Task: estimate the DFT (r2SCAN) result for Zr$_2$RhGe$_2$ (C2/m).
Answer: surface energy of the lowest termination of the easiest face 1.22 J/m² and work function of the lowest termination of the easiest face 4.42 eV